Computed values

DFT-r2SCAN gives V₁₃Mo₃ (Amm2) a bulk resistivity times mean free path along the axis where the product is largest of 5.39 ×10⁻¹⁶ Ω m². r2SCAN+rVV10 predicts that La₂YMgTe₅ (Cmc2₁) has a bulk resistivity times mean free path along the axis where the product is largest of 465 ×10⁻¹⁶ Ω m². DFT-r2SCAN predicts that Ta₃VW₂ (P4/mmm) has a bulk resistivity times mean free path along the axis where the product is largest of 18.2 ×10⁻¹⁶ Ω m². DFT-r2SCAN gives Fe₄Rh₄Pt₅ (I4/m) a bulk resistivity times mean free path along the axis where the product is largest of 14.7 ×10⁻¹⁶ Ω m² and a degree of transport spin polarisation of 45 %. DFT-r2SCAN predicts that Li₂MgHg₄Cd (R3̄m) has a bulk resistivity times mean free path along the axis where the product is largest of 11.8 ×10⁻¹⁶ Ω m². DFT-r2SCAN gives Mg2Pd4Cu3 (C2/m) a bulk resistivity times mean free path along the axis where the product is largest of 15.2 ×10⁻¹⁶ Ω m². DFT-r2SCAN gives BaPdIn₄ (Pmma) a bulk resistivity times mean free path along the axis where the product is largest of 26.6 ×10⁻¹⁶ Ω m². DFT-r2SCAN predicts that LaPd₄In₂Sn (R3̄m) has a bulk resistivity times mean free path along the axis where the product is largest of 19.3 ×10⁻¹⁶ Ω m².